DFT results

* tetragonal lanthanum oxide La2O (P4/mmm): WC cell volume V (Z = 1) 66.59 Å³
* cubic zirconium indium boride Zr3InB (Pm-3m): hybrid DFT (HSE06) unit cell volume 100.2 Å³, number of atoms in the cell 5
* Pb2ScNbO6 (P4/mmm): DFT (PBE) unit cell volume 137.4 Å³, number of formula units Z 1, volume per atom 13.74 Å³
* tetragonal Y-Hf-Ru compound YHf2Ru3 (P4/mmm): DFT (r2SCAN) cell volume (Z = 1) 106.2 Å³